Computed values

| Formula | Symmetry | Functional | Result |
|---|---|---|---|
| C5H6AgClN2O4 | P-1 | r2SCAN+rVV10 | elastic constant C45 1.1 GPa; elastic constant C46 0.9 GPa; elastic constant C56 1.4 GPa |
| Gd₇YO₁₂ | I2₁2₁2₁ | r2SCAN and HSE06 | elastic constant C11 209 GPa; elastic constant C12 110 GPa; elastic constant C13 110 GPa; elastic constant C22 208 GPa; elastic constant C23 110 GPa; elastic constant C33 209 GPa |
| Hf2PdPtSn2 | Pm | r2SCAN meta-GGA | elastic constant C46 10.5 GPa |
| MnGeS₃ | P2₁/c | r2SCAN+rVV10 | elastic constant C11 24.6 GPa; elastic constant C12 13.2 GPa; elastic constant C13 12.3 GPa; elastic constant C22 17.9 GPa; elastic constant C23 8.3 GPa; elastic constant C33 110 GPa |
| Mg₁₂AgIn₃ | P4/mmm | r2SCAN meta-GGA | elastic constant C11 71.8 GPa; elastic constant C12 32.0 GPa; elastic constant C13 35.2 GPa; elastic constant C33 67.5 GPa; elastic constant C44 27.4 GPa; elastic constant C66 27.4 GPa |
| La6CoRu2Au | R3 | r2SCAN meta-GGA | elastic constant C15 5.1 GPa |
| TlIBr | I4/mmm | r2SCAN+rVV10 | elastic constant C11 22.7 GPa; elastic constant C12 14.0 GPa; elastic constant C13 3.6 GPa; elastic constant C33 53.4 GPa; elastic constant C44 0.9 GPa; elastic constant C66 14.3 GPa |
| iridium(III) sulfate | R3̄ | r2SCAN meta-GGA | elastic constant C11 120 GPa; elastic constant C12 48.3 GPa; elastic constant C13 64.4 GPa; elastic constant C33 113 GPa; elastic constant C44 63.3 GPa; elastic constant C14 -10.3 GPa |
| CaNiF₄ | C2/c | r2SCAN+U | elastic constant C46 6.3 GPa |
| NbAu | Cmme | r2SCAN meta-GGA | elastic constant C11 183 GPa; elastic constant C12 151 GPa; elastic constant C13 159 GPa; elastic constant C22 209 GPa; elastic constant C23 122 GPa; elastic constant C33 246 GPa |
| BaSiTe₃ | P1̄ | r2SCAN+rVV10 | elastic constant C45 -1.1 GPa; elastic constant C46 -3.7 GPa; elastic constant C56 1.2 GPa |
| BaCu₂SnSeS₃ | P1 | r2SCAN+rVV10 | elastic constant C44 20.8 GPa; elastic constant C55 18.9 GPa; elastic constant C66 17.8 GPa; elastic constant C14 8.4 GPa; elastic constant C15 3.8 GPa; elastic constant C16 7.5 GPa |
| Bi₂AlTe₂BrCl₄ | C2/c | r2SCAN+rVV10 | elastic constant C46 -0.9 GPa |
| Ba₂CuZn₂ | C2/m | r2SCAN meta-GGA | elastic constant C11 33.8 GPa; elastic constant C12 20.9 GPa; elastic constant C13 20.0 GPa; elastic constant C22 39.2 GPa; elastic constant C23 21.1 GPa; elastic constant C33 36.9 GPa |
| Ca₂Ru₇O₁₈ | P1̄ | r2SCAN meta-GGA | elastic constant C45 3.1 GPa; elastic constant C46 -1.7 GPa; elastic constant C56 17.4 GPa |
| HfTi₂Ni₄Sb₄ | I4̄2m | r2SCAN meta-GGA | elastic constant C11 220 GPa; elastic constant C12 79.9 GPa; elastic constant C13 78.9 GPa; elastic constant C33 204 GPa; elastic constant C44 67.5 GPa; elastic constant C66 75.0 GPa |